First-principles data

cubic VFeSb
functional: DFT (r2SCAN)
cell volume V: 190.5 Å³
number of atoms in the cell: 12

strontium hexafluorogermanate (SrGeF6) in R-3m, no. 166
functional: DFT-PBEsol
cell volume V (hexagonal axes): 299.8 Å³
number of atoms in the cell: 24
volume per atom: 12.49 Å³

Sr2Pd4GeSi3 in P-4m2, no. 115
functional: DFT (r2SCAN)
cell volume V: 188.2 Å³
number of formula units Z: 1
volume per atom: 18.82 Å³

Be4Al3Si5C7N3 in R3m, no. 160
functional: r²SCAN+rVV10
cell volume V (hexagonal axes): 619.1 Å³
number of formula units Z: 3
volume per atom: 9.380 Å³